Simulation summary

Calculations on AuCsSe (Cmcm) with vdW-DF-C09 yield a conventional cell volume of 385.8 Å³ and a number of formula units Z of 4.
Calculations on B2Fe2Pd (P4/mbm) with HSE06 yield a unit cell volume of 100.0 Å³ and a number of atoms in the cell of 10.